Simulation summary

Compound, Space group, Method, Result
ScAuBaTe2Se, Cmcm, r2SCAN+rVV10, energy above hull 84 meV/atom; cohesive energy 4.39 eV/atom; density 7.03 g/cm³; formation energy with spin-orbit coupling -1.385 eV/atom
AgTlRb2Cl6, P21/c, r2SCAN+rVV10, energy above hull 0.0 meV/atom; cohesive energy 3.01 eV/atom; density 4.15 g/cm³; formation energy with spin-orbit coupling -1.492 eV/atom
Cu2La2O5, C2/m, r2SCAN, energy above hull 26 meV/atom; cohesive energy 5.70 eV/atom; density 6.37 g/cm³
Fr2NaEuF6, Fm-3m, r2SCAN, energy above hull 0.0 meV/atom; density 6.26 g/cm³; formation energy with spin-orbit coupling -3.357 eV/atom
BaPa(PO4)2, C2/c, r2SCAN, energy above hull 0.0 meV/atom; cohesive energy 6.27 eV/atom; density 5.77 g/cm³; formation energy with spin-orbit coupling -3.099 eV/atom
Tl3KRb4I8, R-3m, r2SCAN+rVV10, energy above hull 13 meV/atom; cohesive energy 2.76 eV/atom; density 4.59 g/cm³; formation energy with spin-orbit coupling -1.284 eV/atom
InY3O6, Cmc21, r2SCAN, energy above hull 57 meV/atom; cohesive energy 6.49 eV/atom; density 5.76 g/cm³
BaLaAuTe3, P21/m, r2SCAN+rVV10, energy above hull 41 meV/atom; cohesive energy 4.45 eV/atom; density 6.75 g/cm³; formation energy with spin-orbit coupling -1.476 eV/atom